Computed values

We ran r2SCAN+D3(BJ)-ATM on LiYTe$_2$ (I4$_1$/amd) and found that its volume of the conventional unit cell (Z = 4) is 456.7 Å³.
We ran r²SCAN on Mo$_2$Si (I4/mmm) and found that its volume of the conventional unit cell is 86.49 Å³ and its number of formula units Z is 2.
When AuCuSn$_8$ (C222) is calculated with GGA-PBE, the unit-cell volume is 509.5 Å³ and the number of formula units Z is 2.
When rhombohedral EuOF is calculated with GGA-PBEsol, the unit cell volume (hexagonal axes) is 249.0 Å³, the number of atoms in the cell is 18 and the volume per atom is 13.83 Å³.
When AgAlTe$_2$ (P3m1) is calculated with GGA-PBEsol, the volume of the conventional unit cell (Z = 1) is 121.3 Å³.
We ran r2SCAN+U on YMn7O12 (Im-3, no. 204) and found that its unit cell volume (Z = 2) is 410.8 Å³ and its volume per atom is 10.27 Å³.
When InPtAl$_5$ (P4/mmm) is calculated with r2SCAN-L, the conventional cell volume (7 atoms) is 126.2 Å³.
When RuCo$_2$Ni$_2$Si$_{10}$ (R3m) is calculated with GGA-PBEsol, the volume of the conventional unit cell (hexagonal axes, 45 atoms) is 588.9 Å³.
When CdZnPF (P-6m2) is calculated with GGA-PBEsol, the cell volume V is 73.61 Å³ and the number of formula units Z is 1.
When kappa-Al$_2$O$_3$ is calculated with r²SCAN, the unit cell volume (Z = 8) is 359.2 Å³.
When Fe2Se3S (P21) is calculated with r2SCAN+rVV10, the unit cell volume is 186.5 Å³, the number of formula units Z is 2 and the volume per atom is 15.54 Å³.
When Hf$_4$B$_2$BiS (P-6m2) is calculated with r²SCAN, the conventional cell volume (8 atoms) is 139.8 Å³ and the volume per atom is 17.48 Å³.